BLYP+SOC predicts that the (010) face of Rh4NiZn (C2/m, #12) (3.9 Å film) (remark: doubtful: it includes the strain energy of another functional's geometry) has a surface energy γ of 1.57 J m-2.
LDA gives ordered Mo0.5W0.5Ge2 (Cmmm, #65) a DOS near E_F (about ±0.4 eV) of 0.262 states/eV per atom.
r²SCAN gives Ag5ZnGa8 (I-4, #82) an ε_1 at 633 nm of -30 and an absorptive part ε_2 of the complex permittivity for 633 nm light of 25.
r²SCAN gives TiTaFe2 (Fm-3m, #225) an interband ε_2 at 0.5 eV of 16, an interband ε_2 at 0.75 eV of 17, an interband ε_2 at 1 eV of 21, an interband ε_2 at 1.25 eV of 24, an interband ε_2 at 1.5 eV of 26 and an interband ε_2 at 2 eV of 26.
r2SCAN+rVV10 with HSE06 band edges predicts that orthorhombic WP2(111)/monoclinic Ba3As14(010) (remark: this method failed a lab check: a barrier's change between two metals on one substrate) has a Φ_Bn of 0.79 eV and a Φ_Bp of 0.97 eV.
r²SCAN predicts that Si0.75N0.25 glass (ρ = 2.651 g/cm³) (remark: a learned potential made the glass) has a DC dielectric constant of 16.231.
r²SCAN predicts that MoNi5Pt6 (Immm, #71) has a Mo 4d projected DOS at the Fermi level (states/eV per Mo atom) of 0.52, a Ni 3d projected DOS at the Fermi level (states/eV per Ni atom) of 0.87 and a Pt 5d projected DOS at the Fermi level (states/eV per Pt atom) of 0.46.
r²SCAN gives Tl4PbCdO8 (R3m, #160) a N(E_F) including spin-orbit coupling of 0.05 per eV per atom.
r²SCAN predicts that Zn5In (C2/m, #12) has an enthalpy of formation of 0.08 eV per atom.
r2SCAN+rVV10 with HSE06 band edges predicts that Mg on Si's site in Ag2MgSiTe4 (I-42m) (in the growth that favours it most) has a defect formation energy at mid-gap of 0.93 eV.
r²SCAN gives HfFeAl2 (Pnma) a minimum iron–aluminum bond distance d_min of 2.41 Å and a minimum hafnium–iron bond distance d_min of 2.64 Å.
r²SCAN gives TiS (P-6m2) a B_0 of 149 GPa.
r2SCAN+U gives terbium cobaltate (Pnma, #62) a shear modulus G of 110 GPa, a Young's modulus (Y) of 282 GPa, a Poisson ratio (ν) of 0.29, a density ρ of 8.57 g/cc, an inverse volume compressibility of 220 GPa and an elastic anisotropy index Aᵁ of 0.40.
diffusion Monte Carlo on cohesion (with LDA's fixed nodes, against r2SCAN) gives cotunnite-type calcium dihydride a DMC correction to E_coh of -0.08 eV per atom.
PBEsol predicts that Co2PtCu2 (R-3m, #166) has a density ρ of 12.16 g/cc, an average nearest-neighbor distance ⟨d_NN⟩ of 2.517 Å, an a of 2.590 Å, a c lattice constant of 31.03 Å and an average distance from the Pt site to its 12 nearest neighbors of 2.606 Å.
r²SCAN predicts that Ti6Ir2In (C2/m) has a Ti 3d projected DOS at the Fermi level (states/eV per Ti atom) of 0.81, an Ir 5d projected DOS at the Fermi level (states/eV per Ir atom) of 0.27, an In 5s projected DOS at the Fermi level (states/eV per In atom) of 0.028 and an In 5p projected DOS at the Fermi level (states/eV per In atom) of 0.15.